## trigonal ZnCuTeI (P3m1, No. 156)
r2SCAN with spin-orbit coupling results
linear coefficient of the valence edge's spin splitting in r2SCAN: 0.06 eV Å
valley splitting of the valence edge in r2SCAN: 0.000 meV